hexagonal Y2ZrZn6 (space group No. 191) / r2SCAN / mean Y Bader volume 15.9 Å³ / mean Zr Bader volume 17.0 Å³ / mean Zn Bader volume 20.1 Å³
Cs3PrEr2Te6 (space group C2/m) / r²SCAN+rVV10 / mean Cs Bader volume 39.9 Å³ / mean Pr Bader volume 22.3 Å³ / mean Er Bader volume 17.3 Å³ / mean Te Bader volume 49.1 Å³
monoclinic Pd2GaAs (space group No. 14) / r2SCAN / mean Pd Bader volume 17.1 Å³ / mean Ga Bader volume 13.7 Å³ / mean As Bader volume 17.2 Å³
C16H14O2S (space group P-1) / r²SCAN+rVV10 / mean C Bader volume 10.6 Å³ / mean H Bader volume 6.7 Å³ / mean O Bader volume 16.1 Å³ / mean S Bader volume 16.1 Å³
cubic stannic selenite (space group No. 205) / r2SCAN / mean Sn Bader volume 9.7 Å³ / mean Se Bader volume 16.9 Å³ / mean O Bader volume 15.9 Å³
Ca3Ce2ThAs6 (space group C2/m) / r²SCAN+rVV10 / mean Ca Bader volume 14.4 Å³ / mean Ce Bader volume 20.4 Å³ / mean Th Bader volume 22.9 Å³ / mean As Bader volume 35.4 Å³
orthorhombic CsNa2AgCl4 (space group No. 63) / r²SCAN+rVV10 / mean Cs Bader volume 36.1 Å³ / mean Na Bader volume 9.8 Å³ / mean Ag Bader volume 21.3 Å³ / mean Cl Bader volume 34.4 Å³
orthorhombic TiCuGa (space group No. 74) / r2SCAN / mean Ti Bader volume 12.1 Å³ / mean Cu Bader volume 14.6 Å³ / mean Ga Bader volume 16.1 Å³